LiLuSi [P-62m] by DFT (r2SCAN) -> net moment 0.00 μB/formula unit